Computed values

LaRhAl₆ [P4/mmm] by linear response in r2SCAN -> EPC constant λ (r2SCAN, SOC-corrected where applicable) 0.30